Crystal; Symmetry; System; Functional; Sommerfeld constant [mJ/(mol K²)]
Pt2Co3Rh; Pmm2, orthorhombic; -; PBEsol+DMFT; 97.98
MgCo2Al3; P4/mmm, tetragonal; -; PBEsol+DMFT; 9.216
PdPtSn2; Pmn21, orthorhombic; -; PBEsol+DMFT; 2.696
Ba2SrRuSe6; I4/m; -; PBEsol+DMFT; 29.04
WMoAuAl5; Pmm2, orthorhombic; -; PBEsol+DMFT; 2.200
TiGaBr6; R-3; -; PBEsol+DMFT; 8.136
CrIrTe; Cmcm; at 4 GPa; PBEsol+DMFT; 4.059
IrRu3O8; R-3, rhombohedral; -; PBEsol+DMFT; 20.11